DFT results

At the r2SCAN level, tetragonal intermetallic Sc2InGa2 [P4/mbm, No. 127] shows an E_above_hull of 0.0 meV/atom, a cohesive energy Ec of 3.87 eV per atom, a density of states at the Fermi energy of 0.55 per eV per atom, a bare Sommerfeld coefficient of 6.50 mJ/(mol K²) and a crystallographic density Dx of 5.77 g/cm^3.

According to r2SCAN, rhombohedral intermetallic Sc4PdCu2Ga [R-3m, No. 166] has an E_above_hull of 1 meV/atom, a cohesive energy Ec of 4.40 eV per atom, a density of states at the Fermi energy of 0.71 per eV per atom, a bare Sommerfeld coefficient of 13.36 mJ/(mol K²) and a crystallographic density Dx of 5.68 g/cm^3.

At the r²SCAN+rVV10 level, monoclinic Ba4PBr2Cl [P2/m, No. 10] shows an E_above_hull of 29 meV/atom, a cohesive energy Ec of 4.05 eV per atom, a density of states at the Fermi energy of 0.42 per eV per atom, a bare Sommerfeld coefficient of 8.00 mJ/(mol K²) and a crystallographic density Dx of 4.67 g/cm^3.

At the PBEsol level, B1 scandium antimonide (ScSb) (remark: doubtful: differences from other cells or methods may come from unequal k-meshes, smearings or other settings) shows an isotropically averaged linear thermal expansion coefficient (TEC) at 300 K of 11.61 ×10⁻⁶ K⁻¹, a thermodynamic Grüneisen parameter γth at 300 K of 1.548, a constant-pressure heat capacity (Cp) at 300 K of 48.48 J/(mol K) and an entropy at 298.15 K of 70.24 J/(mol K).

At the r2SCAN level, monoclinic copper oxyselenite (Cu2O(SeO3)) shows an isochoric molar heat capacity at 50 K of 24.5 J/(mol K), an isochoric molar heat capacity at 100 K of 60.2 J/(mol K), an isochoric molar heat capacity at 200 K of 108.5 J/(mol K), an isochoric molar heat capacity at 298 K of 134.4 J/(mol K), an isochoric molar heat capacity at 600 K of 161.7 J/(mol K) and an isochoric molar heat capacity at 1000 K of 169.4 J/(mol K).

According to r2SCAN, a-Co–P (81 at.% Co and 19 at.% P) (remark: a learned potential made the glass; some cells are partly ordered) has a vibrational entropy at 300 K of 3.39 k_B per atom and a zero point energy EZP of 40.3 meV/atom.

At the r2SCAN level, orthorhombic intermetallic Ta2Co3Ru3 [Pmmm, No. 47] shows an E_above_hull of 101 meV/atom, a cohesive energy Ec of 6.28 eV per atom, a density of states at the Fermi energy of 0.83 per eV per atom, a bare Sommerfeld coefficient of 15.68 mJ/(mol K²), a crystallographic density Dx of 12.97 g/cm^3 and a heat of formation with spin-orbit effects included of -0.156 eV per atom.

At the r²SCAN+rVV10 level, hexagonal ordered W0.75Mo0.25S2 [P-6m2, No. 187] shows a vibrational entropy at 50 K of 4.2 J/(mol K), a vibrational entropy at 100 K of 15.6 J/(mol K), a vibrational entropy at 200 K of 42.6 J/(mol K), a vibrational entropy at 298 K of 65.7 J/(mol K), a vibrational entropy at 600 K of 113.1 J/(mol K) and a vibrational entropy at 1000 K of 150.3 J/(mol K).

At the r2SCAN level, orthorhombic palladium selenite (PdSeO3) [Pnma, No. 62] shows a vibrational entropy at 50 K of 10.0 J/(mol K), a vibrational entropy at 100 K of 31.5 J/(mol K), a vibrational entropy at 200 K of 73.5 J/(mol K), a vibrational entropy at 298 K of 108.0 J/(mol K), a vibrational entropy at 600 K of 182.5 J/(mol K) and a vibrational entropy at 1000 K of 243.0 J/(mol K).

At the r²SCAN+rVV10 level, hexagonal hafnium tribromide (HfBr3) [P63/mcm, No. 193] shows an E_above_hull of 8 meV/atom, a density of states at the Fermi energy of 0.24 per eV per atom, a bare Sommerfeld coefficient of 2.24 mJ/(mol K²), a crystallographic density Dx of 5.82 g/cm^3 and a heat of formation with spin-orbit effects included of -1.480 eV per atom.

At the r2SCAN level, Al4SnS7 [Pmn21] shows an isochoric molar heat capacity at 50 K of 62 J/(mol K), an isochoric molar heat capacity at 100 K of 132 J/(mol K), an isochoric molar heat capacity at 200 K of 217 J/(mol K), an isochoric molar heat capacity at 298 K of 254 J/(mol K), an isochoric molar heat capacity at 600 K of 287 J/(mol K) and an isochoric molar heat capacity at 1000 K of 295 J/(mol K).

According to r2SCAN, orthorhombic intermetallic Sc11Zn4In9 [Cmmm, No. 65] has an E_above_hull of 25 meV/atom, a cohesive energy Ec of 3.49 eV per atom, a density of states at the Fermi energy of 0.51 per eV per atom, a bare Sommerfeld coefficient of 28.8 mJ/(mol K²) and a crystallographic density Dx of 5.90 g/cm^3.

According to r2SCAN, tetragonal lanthanum nickel indium silicide La2Ni4InSi3 [P-4m2, No. 115] has an E_above_hull of 70 meV/atom, a cohesive energy Ec of 4.94 eV per atom, a density of states at the Fermi energy of 0.67 per eV per atom, a bare Sommerfeld coefficient of 15.7 mJ/(mol K²) and a crystallographic density Dx of 6.91 g/cm^3.

At the r2SCAN level, Mg2Pd3Si2 [R3m] shows an E_above_hull of 77 meV/atom, a cohesive energy Ec of 4.14 eV per atom, a density of states at the Fermi energy of 0.40 per eV per atom, a bare Sommerfeld coefficient of 6.51 mJ/(mol K²) and a crystallographic density Dx of 6.44 g/cm^3.

At the r2SCAN level, Heusler InTiNi2 shows an E_above_hull of 22 meV/atom, a cohesive energy Ec of 4.47 eV per atom, a density of states at the Fermi energy of 0.87 per eV per atom, a bare Sommerfeld coefficient of 8.16 mJ/(mol K²) and a crystallographic density Dx of 8.33 g/cm^3.

According to r2SCAN, monoclinic strontium tantalum oxynitride (SrTaO2N) [Cc, No. 9] has an isochoric molar heat capacity at 50 K of 20.5 J/(mol K), an isochoric molar heat capacity at 100 K of 49.5 J/(mol K), an isochoric molar heat capacity at 200 K of 83.0 J/(mol K), an isochoric molar heat capacity at 298 K of 99.5 J/(mol K), an isochoric molar heat capacity at 600 K of 116.5 J/(mol K) and an isochoric molar heat capacity at 1000 K of 121.5 J/(mol K).

At the r2SCAN level, orthorhombic scandium(III) selenide (Sc2Se3) [Fddd, No. 70] shows an isochoric molar heat capacity at 50 K of 35.0 J/(mol K), an isochoric molar heat capacity at 100 K of 80.0 J/(mol K), an isochoric molar heat capacity at 200 K of 110.0 J/(mol K), an isochoric molar heat capacity at 298 K of 117.5 J/(mol K), an isochoric molar heat capacity at 600 K of 123.0 J/(mol K) and an isochoric molar heat capacity at 1000 K of 124.0 J/(mol K).

According to PBEsol+DMFT, hexagonal hafnium niobium boride Hf2NbB6 [P6/mmm, No. 191] has an electronic heat capacity coefficient of 4.518 mJ/(mol K²).

According to PBEsol, CuPt-ordered GaP0.5As0.5 has an entropy at 298.15 K of 58.72 J/(mol K).

According to r2SCAN, triclinic intermetallic Ti4Ta2WMo2 [P-1, No. 2] has an E_above_hull of 43 meV/atom, a cohesive energy Ec of 6.05 eV per atom, a density of states at the Fermi energy of 0.94 per eV per atom, a bare Sommerfeld coefficient of 19.89 mJ/(mol K²), a crystallographic density Dx of 10.34 g/cm^3 and a heat of formation with spin-orbit effects included of -0.059 eV per atom.

According to r²SCAN+rVV10, CdZnTe2 [P3m1] has an isochoric molar heat capacity at 50 K of 48.0 J/(mol K), an isochoric molar heat capacity at 100 K of 78.4 J/(mol K), an isochoric molar heat capacity at 200 K of 93.6 J/(mol K), an isochoric molar heat capacity at 298 K of 96.8 J/(mol K), an isochoric molar heat capacity at 600 K of 99.2 J/(mol K) and an isochoric molar heat capacity at 1000 K of 99.6 J/(mol K).

According to PBEsol+DMFT, rhombohedral hafnium tantalum titanium nitride Hf2TaTi3N6 [R32, No. 155] has an electronic heat capacity coefficient of 10.39 mJ/(mol K²).

According to PBEsol+DMFT, tetragonal intermetallic Co6LiZnGa4 [I4/mmm, No. 139] (-0.5% biaxial strain parallel to (100)) has an electronic heat capacity coefficient of 20.09 mJ/(mol K²).

At the r²SCAN+rVV10, harmonic level, orthorhombic hafnium zinc oxide Hf3ZnO [Cmcm, No. 63] shows a r2SCAN ratio of the top to the bottom of the first phonon gap (1 if gapless) of 1.06, a phonon zero-point energy computed with the r2SCAN functional of 35.3 meV/atom and a S_vib(298 K, r2SCAN) of 162.5 J/(mol K).